DFT results

LuSb3O6 (space group Pc)
functional: r2SCAN meta-GGA
shear elastic modulus: 30 GPa
elastic modulus: 71 GPa

C7H7BrN2O (space group P2_1)
functional: r2SCAN+rVV10
shear elastic modulus: 5.0 GPa
elastic modulus: 13.4 GPa
Poisson ratio: 0.35
theoretical density: 1.91 g/cc
bulk modulus −V(∂P/∂V): 14.0 GPa
universal anisotropy: 6.8